Simulation summary

Sr4IrO6 [R-3c]; optB88-vdW (remark: doubtful: the smearing may have much effect on the result); maximum site-projected spin moment 0.254 μB
Cs2AcPu2O7 [I4/mmm]; r2SCAN+U; average volume per atom 19.0 Å³ per atom
BaBi2Se4 [Cmcm], hole transport; HSE06 + SOC; Seebeck coefficient S at T = 600 K and doping concentration 1e+18 cm⁻³ 102 μV/K; Seebeck coefficient S at T = 600 K and doping concentration 1e+19 cm⁻³ 452 μV/K; Seebeck coefficient S at T = 600 K and doping concentration 1e+20 cm⁻³ 279 μV/K; Seebeck coefficient S at T = 600 K and doping concentration 1e+21 cm⁻³ 109 μV/K
GaSbSiSe2 [P63mc]; r2SCAN+rVV10; average volume per atom 27.5 Å³ per atom